DFT-LDA run on manganese titanium oxide MnTiO₄ in Cmmm (remark: not the ground state) finished: conventional cell volume = 114.0 Å³, number of formula units Z = 2
r2SCAN+rVV10 run on Ti₅Se₃S₃Cl₈ in P3 finished: conventional cell volume (Z = 1) = 489.8 Å³
DFT (PBEsol) run on intermetallic Ba₂AuCu in R3m finished: conventional cell volume (hexagonal axes) = 432.5 Å³, number of formula units Z = 3
DFT (PBEsol) run on lanthanum gold antimonide LaAuSb in P6₃mc finished: conventional cell volume (Z = 2) = 157.3 Å³
r2SCAN+rVV10 run on hafnium beryllium boride HfBeB₄ in Cmmm finished: conventional cell volume = 202.6 Å³, number of formula units Z = 4
r2SCAN+U run on calcium manganese technetium oxide CaMn₃Tc₄O₁₂ in Im3̄ finished: conventional cell volume (40 atoms) = 445.2 Å³
r2SCAN meta-GGA run on fluorite CdF2 in Fm-3m finished: conventional cell volume (Z = 4) = 156.5 Å³
r2SCAN meta-GGA run on intermetallic Nb₃Cu in Cmmm finished: conventional cell volume (8 atoms) = 131.8 Å³, volume per atom = 16.48 Å³
r2SCAN meta-GGA run on intermetallic SrPd₆Ga₁₂ in R3̄m finished: conventional cell volume (hexagonal axes) = 983.8 Å³, number of formula units Z = 3, volume per atom = 17.26 Å³
r2SCAN+U run on Ba₃LaCrTc₃O₁₂ in Pmm2 finished: conventional cell volume = 256.2 Å³, number of formula units Z = 1
PET-OMat-S+D3(BJ) (machine-learned potential) run on Ag₄Au₄Se₃S in Cm (remark: doubtful: it relaxed to a cell whose proportions differ from the given one's by over 8%) finished: conventional cell volume = 549.8 Å³, number of formula units Z = 2, volume per atom = 22.91 Å³
r2SCAN meta-GGA run on intermetallic Sc₄PtGa₃ in Pmm2 finished: conventional cell volume = 154.5 Å³, number of formula units Z = 1
DFT-LDA run on intermetallic Ag₅Pt₄Ni in Pmmm finished: conventional cell volume (10 atoms) = 148.9 Å³
r2SCAN+rVV10 run on rubidium thallium silver chloride Rb₂TlAgCl₆ in Fm3̄m finished: conventional cell volume = 1136 Å³, number of atoms in the cell = 40
DFT-LDA run on scandium yttrium gallium nitride Sc₂YGa₂N₅ in R3m finished: conventional cell volume (hexagonal axes) = 325.6 Å³, number of atoms in the cell = 30
PET-OMat-S (machine-learned potential) run on Y3BiTe2 in C2/m finished: conventional cell volume (12 atoms) = 362.4 Å³, volume per atom = 30.20 Å³
r2SCAN meta-GGA run on lithium lanthanum arsenide Li₆LaAs₃ in R3̄m finished: conventional cell volume (hexagonal axes, 30 atoms) = 519.6 Å³
GFN1-xTB (tight binding) run on hexagonal boron nitride finished: conventional cell volume (Z = 2) = 36.76 Å³, volume per atom = 9.189 Å³
DFT (PBE) run on CdBe₄S₄Te in R3m finished: conventional cell volume (hexagonal axes) = 545.7 Å³, number of formula units Z = 3
HSE06 hybrid DFT run on Ga7P2N4Sb in R3m finished: conventional cell volume (hexagonal axes) = 677.9 Å³, number of formula units Z = 3
HSE06 hybrid DFT run on MgGe₂O₅ in Cmcm finished: conventional cell volume = 337.0 Å³, number of formula units Z = 4, volume per atom = 10.53 Å³
HSE06 hybrid DFT run on ordered Cd₀.₄Zn₀.₆S₀.₂Te₀.₈ in R3m finished: conventional cell volume (hexagonal axes) = 886.5 Å³, number of atoms in the cell = 30
r2SCAN meta-GGA run on sodium bismuth hafnium oxide NaBiHf₂O₆ in C2/m finished: conventional cell volume (Z = 4) = 525.2 Å³
r2SCAN meta-GGA run on copper titanium oxide Cu₃TiO₄ in P1̄ finished: conventional cell volume = 189.4 Å³, number of atoms in the cell = 16
HSE06 hybrid DFT run on intermetallic BaMgInSn₂ in I4̄m2 finished: conventional cell volume (Z = 2) = 302.9 Å³, volume per atom = 30.29 Å³
r2SCAN meta-GGA run on ordered PdSbTe₀.₅Se₀.₅ in P2₁ finished: conventional cell volume = 275.5 Å³, number of atoms in the cell = 12
r2SCAN meta-GGA run on intermetallic Ca₅CuIn₄ in P4/mmm finished: conventional cell volume (Z = 1) = 271.1 Å³
r2SCAN meta-GGA run on intermetallic Ca₈MgCu₂ in C2/m finished: conventional cell volume (22 atoms) = 732.8 Å³, volume per atom = 33.31 Å³
PET-OMat-S (machine-learned potential) run on platinum cobalt germanide PtCo₃Ge₄ in Pm finished: conventional cell volume = 113.6 Å³, number of formula units Z = 1
DFT-LDA run on tin magnesium oxide SnMgO₂ in P4mm finished: conventional cell volume = 68.04 Å³, number of atoms in the cell = 4
PET-OMat-S (machine-learned potential) run on Sn₄S₃Se in Pmmm finished: conventional cell volume = 205.5 Å³, number of formula units Z = 1
rVV10 run on Pb₂Bi₂STe₄ in R3m finished: conventional cell volume (hexagonal axes, 27 atoms) = 944.7 Å³